First-principles data

lithium fluoride (P63/mmc) was studied in DFT (PBEsol), where its unit cell volume (4 atoms) equals 37.80 Å³.
LaRu3Ge2 (P6/mmm) was studied in r2SCAN meta-GGA, where its unit cell volume equals 105.2 Å³ and its number of formula units Z equals 1.
ordered Mg1.5Zn0.5SnO4 (Pm) was studied in DFT (PBE), where its unit cell volume equals 162.2 Å³ and its number of atoms in the cell equals 14.
ScNbRh2Bi2 (Pmn21) was studied in r2SCAN meta-GGA, where its unit cell volume (12 atoms) equals 254.5 Å³.